DFT results

| Crystal | Symmetry | Case | Method | Remark | Lowest stable charge [e] |
|---|---|---|---|---|---|
| HfSiO4 | I41/amd | F on O's site next to Y on Hf's site | HSE06 | the host may rearrange around F_O–Y_Hf(-2); shallow levels aren't counted | -2 |